tetragonal Ag2InSbSe4 (space group I-4m2, #119) (-0.5% biaxial strain in the (001) plane) was studied in r2SCAN, where its mean atomic volume equals 23.0 Å³ per atom.

Within rVV10, 1T-silicon ditelluride (+1.2% biaxial strain in the (0001) plane) is found to have a mean atomic volume of 29.0 Å³ per atom.

Within r2SCAN+rVV10, orthorhombic Na5BaBr7 (space group Cmcm, #63) is found to have a closest Na–Br contact distance of 2.85 Å and a closest Ba–Br contact distance of 3.18 Å.

Within r2SCAN, tetragonal SrCuAl2Si (space group I4mm, #107) is found to have a R(450 nm) of 57 %, a R(550 nm) of 52 %, a R(633 nm) of 44 % and a R(650 nm) of 43 %.

triclinic BaBi3Sb (space group P-1, #2) was studied in r2SCAN+rVV10, where its mean atomic volume equals 34.9 Å³ per atom.

Within r2SCAN, orthorhombic La2AgAl5 (space group Cmcm, #63) is found to have a shear modulus of 36.6 GPa, a modulus of elasticity in tension of 93.5 GPa, a Poisson ratio (ν) of 0.28, a ρ of 4.83 g/cm^3 and a modulus of hydrostatic compression of 70.0 GPa.

Within r2SCAN shifted to the HSE06 gap, tetragonal BaBeH4 (space group P42/nmc, #137) is found to have a long-wavelength refractive index of 1.84, a high-frequency dielectric constant ε∞ of 3.38, a real part of the complex refractive index at 589 nm of 1.89, a birefringence Δn at long wavelengths of 0.004, a birefringence at a wavelength of 589 nm of 0.002 and an Abbe number of 24.

monoclinic CuAs2O6 (space group C2/m, #12) was studied in r2SCAN+U, where its theoretical energy band gap equals 2.00 eV.

Valence-band holes in tetragonal Hg2SnSiP4 (space group I-4, #82) was studied in HSE06 + SOC, where its Seebeck coefficient α for a doping density of 1e+18/cm³ at 300 K equals 511 μV K⁻¹, its Seebeck coefficient α for a doping density of 1e+19/cm³ at 300 K equals 322 μV K⁻¹, its Seebeck coefficient α for a doping density of 1e+20/cm³ at 300 K equals 162 μV K⁻¹ and its Seebeck coefficient α for a doping density of 1e+21/cm³ at 300 K equals 55 μV K⁻¹.

Within r2SCAN, tetragonal ScTiGa (space group P4/nmm, #129) is found to have a reflectivity at 589 nm of 50.00 %, a real part of the complex refractive index at 589 nm of 2.357, an imaginary part of the refractive index at 589 nm of 2.754, a real part of the complex refractive index at 193 nm of 2.092 and an imaginary part of the refractive index at 193 nm of 2.258.

Within r2SCAN, monoclinic HfTa4Mo (space group C2/m, #12) is found to have an E_form of 0.01 eV atom⁻¹.

Within r2SCAN, hexagonal Y3IrPd2Al3 (space group P-62m, #189) is found to have a position of the reflectivity dip of 410 nm and a reflectivity at the bottom of the spectral dip of 39 %.

Within r2SCAN + SOC, conduction-band electrons in hexagonal RbMo3Se3 (space group P63/m, #176) (remark: The undoped crystal's own electrons and holes change the coefficient by 10 μV/K or more up to 10²⁰ per cm³ at 300 K, up to 10²⁰ at 600 K and up to 10²¹ at 900 K, and the second set's often at heavier doping and lower temperature too. Those values hang on the gap, and on giving electrons and holes the same relaxation time. r2SCAN can close a real gap. HSE06 gives these bands no gap) is found to have a largest ratio of power factor to scattering time at 600 K of 0.98 ×10¹⁰ W/(m K² s) and a largest ratio of power factor to scattering time at 900 K of 1.5 ×10¹⁰ W/(m K² s).

Within r2SCAN+rVV10, rhombohedral La8SnBi3Te4 (space group R-3m, #166) is found to have a 5d orbital population per La atom (occupied states) of 2.1, a 4f orbital population per La atom (occupied states) of 0.2, a lanthanum 4f band centre (filled states only, Fermi level at zero) of -1.89 eV, a 5s orbital population per Sn atom (occupied states) of 1.4, a tin 5s band centre (filled states only, Fermi level at zero) of -6.93 eV and a 5p orbital population per Sn atom (occupied states) of 3.0.

orthorhombic Ba2ZnP2 (space group Ibam, #72) (at 600 K) was studied in r2SCAN+rVV10, where its median phonon mean free path for heat conduction equals 17 nm, its median heat-carrier speed equals 2.0 km/s and its median τ of heat-carrying phonons equals 7.1 ps.

tetragonal SrNb7O9 (space group P4/mmm, #123) was studied in r2SCAN, where its position of the reflectivity dip equals 420 nm and its reflectivity at the bottom of the spectral dip equals 40 %.

Within r2SCAN, CuZn2AlSe4 (space group I-42m) (remark: signs depend on the cell's orientation) is found to have a frequency-doubling coefficient d14 of -13.5 pm/V.

Within r2SCAN with HSE06 band edges, interstitial hydrogen (H_i) in orthorhombic lithium metatantalate (space group Pnma, #62) (in the growth that favours it most) is found to have a defect formation energy at mid-gap of 0.17 eV.

Within r2SCAN, LaIn2S4 (space group Cmcm) is found to have an interband ε2 at 0.5 eV of 7.6, an interband ε2 at 0.75 eV of 6.1, an interband ε2 at 1 eV of 5.4, an interband ε2 at 1.25 eV of 4.0, an interband ε2 at 1.5 eV of 3.3 and an interband ε2 at 2 eV of 2.2.

monoclinic V4Cr3 (space group Cm, #8) was studied in r2SCAN, where its log-log slope of magnetic moment versus volume equals 7.79 and its modulus of hydrostatic compression equals 124 GPa.

Cr5B3 (space group I4/mcm) (at 600 K) was studied in r2SCAN, where its upper cut-off frequency enclosing 50% of the integrated spectral thermal conductivity κ(ω) equals 153 cm^-1 and its upper cut-off frequency enclosing 90% of the integrated spectral thermal conductivity κ(ω) equals 217 cm^-1.

orthorhombic ErSCl (space group Pmmn, #59) was studied in r2SCAN+rVV10, where its mean atomic volume equals 25.7 Å³ per atom.

trigonal KRuIrO6 (space group P312, #149) was studied in HSE06, where its theoretical energy band gap equals 1.37 eV.

rhombohedral LaInTe2 (space group R3m, #160) was studied in LDA, where its lowest zone-center optical phonon frequency (negative if imaginary) equals 56.05 cm^-1.

Within r2SCAN, cubic YScNi2 (space group Fm-3m, #225) is found to have a mean Y Bader volume of 14.8 Å^3, a mean Sc Bader volume of 11.6 Å^3 and a mean Ni Bader volume of 21.5 Å^3.

Within r2SCAN+rVV10, cubic Nb(111) on orthorhombic RbO(011) (remark: this method failed a lab check: work of separation) is found to have an ideal work of separation (W_sep) of 2.06 J m⁻².

Within r2SCAN+rVV10, C15 CsBi2 is found to have a CIELAB lightness L* of 92, a CIELAB a* of 0.00, a CIELAB b* of 14 and a chroma (C*ab) of 14.

Within r2SCAN+U, trigonal BaSrFe4O8 (space group P-31m, #162) is found to have a 298 K rms displacement ⟨u_c²⟩^(1/2) of barium atoms of 0.097 Å, a square root of the mean-square displacement (MSD) of Ba along an axis normal to c at 298 K of 0.129 Å, a 298 K rms displacement ⟨u_c²⟩^(1/2) of strontium atoms of 0.074 Å, a square root of the mean-square displacement (MSD) of Sr along an axis normal to c at 298 K of 0.094 Å, a 298 K rms displacement ⟨u_c²⟩^(1/2) of iron atoms of 0.085 Å and a square root of the mean-square displacement (MSD) of Fe along an axis normal to c at 298 K of 0.080 Å.

Ta4VFe3 (space group Pmmm) was studied in r2SCAN, where its modulus of the V atomic spin moment with SO coupling equals 0.50 μB.

Within r2SCAN+rVV10, cubic Ca(100) on tetragonal ThOS(001) is found to have a minimum interfacial distance of 2.93 Å and an interface dipole barrier of -1.65 eV.

tetragonal Sc3HfZn2 (space group P4/mmm, #123) was studied in r2SCAN, where its CIELAB lightness L* equals 74, its CIELAB a* equals 0.00, its CIELAB b* equals 2 and its chroma (C*ab) equals 2.

Within r2SCAN+rVV10 shifted to the HSE06 gap, triclinic C20H20Cl2N2O4 (space group P-1, #2) is found to have a theoretical absorption onset relative to the band gap of 0.60 eV, a direct absorption onset at α = 10 μm⁻¹ of 3.56 eV, a linear absorption coefficient (direct transitions, 589 nm) of 0.00 per μm and a photovoltaic efficiency limit of a 0.5 μm film from direct optical transitions of 2.8 %.